PET-MAD-S 1.6 (machine-learned potential) run on In5AlAs6 (P3m1) finished: volume of the unit cell (Z = 1) = 329.5 Å³, volume per atom = 27.46 Å³
DFT-PBEsol run on LiIO3 (P63) finished: volume of the unit cell (Z = 2) = 128.0 Å³
DFT-r2SCAN run on Sc12Mn5C15 (P-62m) finished: volume of the unit cell (32 atoms) = 408.6 Å³, volume per atom = 12.77 Å³
PBE+D3 run on Y-124 (Ba2YCu4O8) finished: volume of the unit cell (30 atoms) = 403.5 Å³
DFT-PBEsol run on NbN (Fm-3m) finished: volume of the unit cell = 83.94 Å³, number of formula units Z = 4
DFT-PBE run on ScTiAs (I4/mmm) finished: volume of the unit cell (12 atoms) = 215.9 Å³, volume per atom = 17.99 Å³
DFT-HSE06 run on Na21CdZr12O35(NO2) (Pm) finished: volume of the unit cell = 918.7 Å³, number of formula units Z = 1, volume per atom = 12.76 Å³
EAM (force field) run on Al4W5 (I4/mmm) (remark: doubtful: it relaxed to a cell whose proportions differ from the given one's by over 8%) finished: volume of the unit cell (Z = 2) = 300.4 Å³
DFT-r2SCAN run on RbPrO2 (Cmcm) finished: volume of the unit cell (32 atoms) = 643.5 Å³
DFT-r2SCAN run on Zr2Nb (P4/nmm) finished: volume of the unit cell = 129.1 Å³, number of atoms in the cell = 6
r2SCAN+rVV10 run on SrCaGa6 (Imma) finished: volume of the unit cell = 681.6 Å³, number of formula units Z = 4
SevenNet-0 (machine-learned potential) run on WCrSi4 (Cmmm) finished: volume of the unit cell = 154.1 Å³, number of atoms in the cell = 12
MS2 run on MnSiO3 (P21/c) finished: volume of the unit cell (40 atoms) = 462.0 Å³
DFT-PBEsol run on RhNi2Co3 (P4/mmm) finished: volume of the unit cell = 66.42 Å³, number of formula units Z = 1
WC run on TlI (Fm-3m) finished: volume of the unit cell (8 atoms) = 321.7 Å³
DFT-r2SCAN run on CsRbAgF6 (Cm) finished: volume of the unit cell (Z = 2) = 320.6 Å³, volume per atom = 17.81 Å³